[r²SCAN+U] CaNiMoO(PO4)2 [No. 62]: b-axis hole mass mh,b = 1.3 mₑ, hole effective mass along the c axis = 5.8 mₑ
[GGA-PBEsol] lanthanum diarsenide (LaAs2) [No. 14], elements: metals: formation energy of the most stable exchange antisite pair = 2.62 eV
[r²SCAN+rVV10] V2Pt [No. 69], constrained to the V2Ni lattice: computed energy gap = 0.00 eV
[r²SCAN+rVV10] KSmTe2 [No. 166]: DOS effective mass md* of the conduction band = 1.3 mₑ, Nc at 300 K = 3.7e+19 per cm³, spacing of the two lowest CBs = 2.03 eV, effective mass of holes = 0.52 mₑ, mdh* = 1.0 mₑ, effective valence band density of states (300 K) = 2.5e+19 per cm³